Calculations on Gd3OsO7 (Amm2) with DFT-r2SCAN (remark: without LO-TO splitting) yield a highest Γ-point phonon frequency of 842 cm-1.

Calculations on AgCu3Ga2 (#156) with DFT-PBEsol (remark: without LO-TO splitting) yield a highest Γ-point phonon frequency of 234 cm-1.

Calculations on NaCl2 (#139) with DFT-HSE06 (remark: without LO-TO splitting) yield a highest Γ-point phonon frequency of 531 cm-1.

With PET-OMat-S (machine-learned potential), we obtain for ordered Mg0.75Hg0.25O (#25) (remark: without LO-TO splitting) a highest Γ-point phonon frequency of 582 cm-1.